Calculated properties

When the (111) fluorite protactinium dioxide surface is calculated with r2SCAN, the vacuum work function is 2.49 eV.

When the (110) surface of Zr3Ag4 (I4/mmm) is calculated with r2SCAN, the vacuum work function is 4.22 eV.

We ran r2SCAN on the (10-10) Pt8Ag surface (P-31m) and found that its vacuum work function is 5.17 eV.

We ran optB88-vdW on the (110) GaSn2Sb surface (I-42d) (11.2 Å film) and found that its vacuum work function is 4.27 eV.

We ran r2SCAN+rVV10 on the (01-11) Pd2Hg surface (P-3m1) and found that its vacuum work function is 4.87 eV.

We ran r2SCAN on the (10-10) Y2Ni12As7 surface (P-6) (NiAs-terminated, with Ni beneath) and found that its vacuum work function is 4.78 eV.

We ran r2SCAN on the (001) alpha-ruthenium tetraphosphide surface (P-terminated, with Ru beneath) and found that its vacuum work function is 5.09 eV.

When substitutional P on the O site (PO) in a sheet of HPbOI (25% P) is calculated with HSE06 (remark: doubtful: the run may have ended in a false, metastable or unconverged electronic or spin state), the vacuum work function is 4.84 eV.

When the (001) surface of FeNi5 (Cmmm) (ending in 3 Ni over FeNi2) is calculated with r2SCAN, the vacuum work function is 4.77 eV.

We ran r2SCAN on the (10-11) iridium trifluoride surface (R-3c) (terminated by a half-occupied layer of Ir, with F beneath) and found that its vacuum work function is 7.13 eV.

We ran r2SCAN on the (21-30) Fe3Bi surface (P6_3/mmc) and found that its vacuum work function is 4.10 eV.

When the (010) Ba13Bi11O36 surface (P-1) (terminated by 4 O, with 2 O beneath) is calculated with r2SCAN, the vacuum work function is 5.15 eV.

When the (11-20) CoNiCu2 surface (R3m) (7.4 Å film) is calculated with PBEsol, the vacuum work function is 4.49 eV.

We ran PBEsol on the (101) SrFeAlTiN2 surface (P2_1/m) and found that its vacuum work function is 2.11 eV.

When the (100) CoNi3Si4 surface (Pm) (Si-terminated, with 2 Ni beneath) is calculated with r2SCAN, the vacuum work function is 4.98 eV.

When a (101)-oriented film of NiCuIn4 (about 7 Å thick ({111} on the underlying cubic axes), with Al for the outermost In) is calculated with r2SCAN, the vacuum work function is 4.00 eV.

When the (112) surface of Hf3Si (I4/mmm) (ending in Hf3Si over Hf3Si) is calculated with r2SCAN, the vacuum work function is 4.05 eV.

When the (110) surface of Mo2O5 (I-4) is calculated with r2SCAN, the vacuum work function is 5.11 eV.

When the (101) PdPtAgZn surface (P4mm) (Ag-terminated, with Pt beneath) is calculated with r2SCAN, the vacuum work function is 4.64 eV.

When the (10-10) MgLaAu4Zn2 surface (R-3m) (6.4 Å film) is calculated with HSE06, the vacuum work function is 3.72 eV.

We ran r2SCAN on the (001) surface of Sc2TaNbGe2 (P-4m2) (14.7 Å film) and found that its vacuum work function is 2.58 eV.

When the (0001) C14 Laves phase NbCo2 surface (Nb-terminated, with Co beneath) is calculated with r2SCAN, the vacuum work function is 4.08 eV.

We ran r2SCAN on the (111) Nb6RuPd surface (Pm-3) (Pd-terminated, with 3 Nb beneath) and found that its vacuum work function is 3.71 eV.

We ran r2SCAN+rVV10 on the (10-1) Bi4Sb3Te surface (Pm) (terminated by 2 Bi, with SbTe beneath) and found that its vacuum work function is 4.08 eV.